formula  space group  method  linear dichroism of the C K edge [Mb]  depth of the C K edge's first peak under the conduction band by the Bethe-Salpeter equation [eV]
monoclinic CAsOF7  P21/m  BSE on r²SCAN  29.30  7.4
orthorhombic COF2  Cmcm  BSE on r²SCAN  28.10  8.9